First-principles data

- Ti4NbIn3 (I4/mmm): G₀W₀@r2SCAN τe at 2 eV (G₀W₀) 3.16 fs, G0W0 electron inelastic mean free path at 2 eV 0.7 nm, G0W0 electron inelastic mean free path at 5 eV 0.4 nm, G0W0 hole lifetime at 2 eV 3.8 fs, G0W0 hole inelastic mean free path at 2 eV 1.2 nm
- PdFeCl4 (I-4), Cr_{Fe} center, 1 of 4 replaced: PBEsol+SOC (remark: doubtful: the moment doesn't fit the electron count, so bands are partly filled on this k-mesh) theoretical energy gap between occupied and unoccupied states 0.000 eV
- cubic palladium diselenide: r²SCAN formation energy per atom -0.28 eV atom⁻¹
- ScPSe2S2 (P-1): r2SCAN+rVV10 formation energy per atom -0.98 eV atom⁻¹